Simulation summary

Formula	Symmetry	Functional	Result
B31 NiSi	-	r²SCAN	current spin polarization P (majority minus minority) 0.00 %; lowest Drude plasma frequency in any crystal direction 5.01 eV; maximum plasma frequency over all directions 5.71 eV; resistivity × mean free path (ρλ) 12.8 10⁻¹⁶ Ω m²; resistivity × electron MFP, best axis 10.8 10⁻¹⁶ Ω m²; product of bulk resistivity and mean free path along the least favourable axis 14.9 10⁻¹⁶ Ω m²
LiGa2F6	P4_2/mnm	r²SCAN	current spin polarization P (majority minus minority) 0.00 %; lowest Drude plasma frequency in any crystal direction 2.42 eV; maximum plasma frequency over all directions 3.18 eV; resistivity × mean free path (ρλ) 30.2 10⁻¹⁶ Ω m²; resistivity × electron MFP, best axis 26.0 10⁻¹⁶ Ω m²; product of bulk resistivity and mean free path along the least favourable axis 45.0 10⁻¹⁶ Ω m²
ScZrN2	R-3m	r²SCAN	current spin polarization P (majority minus minority) 0.00 %; lowest Drude plasma frequency in any crystal direction 6.30 eV; maximum plasma frequency over all directions 6.54 eV; resistivity × mean free path (ρλ) 10.6 10⁻¹⁶ Ω m²; resistivity × electron MFP, best axis 10.6 10⁻¹⁶ Ω m²; product of bulk resistivity and mean free path along the least favourable axis 10.7 10⁻¹⁶ Ω m²
ordered Sc1.5In0.5N	P6_3/mmc	r²SCAN	current spin polarization P (majority minus minority) 0.00 %; lowest Drude plasma frequency in any crystal direction 1.09 eV; maximum plasma frequency over all directions 4.98 eV; resistivity × mean free path (ρλ) 16.6 10⁻¹⁶ Ω m²; resistivity × electron MFP, best axis 11.4 10⁻¹⁶ Ω m²; product of bulk resistivity and mean free path along the least favourable axis 167.8 10⁻¹⁶ Ω m²
NiNb8PTe8	Pba2	r2SCAN+rVV10	current spin polarization P (majority minus minority) 0.00 %; rms electron velocity at the Fermi level 2.52 10⁵ m/s; lowest Drude plasma frequency in any crystal direction 0.52 eV; resistivity × mean free path (ρλ) 42.0 10⁻¹⁶ Ω m²; resistivity × electron MFP, best axis 15.4 10⁻¹⁶ Ω m²; product of bulk resistivity and mean free path along the least favourable axis 389.2 10⁻¹⁶ Ω m²
Ca2InN	Cmcm	r²SCAN	current spin polarization P (majority minus minority) 0.00 %; lowest Drude plasma frequency in any crystal direction 0.54 eV; maximum plasma frequency over all directions 3.89 eV; resistivity × mean free path (ρλ) 33.3 10⁻¹⁶ Ω m²; resistivity × electron MFP, best axis 17.2 10⁻¹⁶ Ω m²; product of bulk resistivity and mean free path along the least favourable axis 492.0 10⁻¹⁶ Ω m²
Ti3Bi2	P4/nmm	r²SCAN	current spin polarization P (majority minus minority) 0.00 %; lowest Drude plasma frequency in any crystal direction 0.52 eV; maximum plasma frequency over all directions 2.63 eV; resistivity × mean free path (ρλ) 36.6 10⁻¹⁶ Ω m²; resistivity × electron MFP, best axis 25.2 10⁻¹⁶ Ω m²; product of bulk resistivity and mean free path along the least favourable axis 388.4 10⁻¹⁶ Ω m²
Nb2FeAl3	R-3m	r²SCAN	current spin polarization P (majority minus minority) -1 %; lowest Drude plasma frequency in any crystal direction 3.43 eV; maximum plasma frequency over all directions 3.52 eV; resistivity × mean free path (ρλ) 17.1 10⁻¹⁶ Ω m²; resistivity × electron MFP, best axis 16.9 10⁻¹⁶ Ω m²; product of bulk resistivity and mean free path along the least favourable axis 17.5 10⁻¹⁶ Ω m²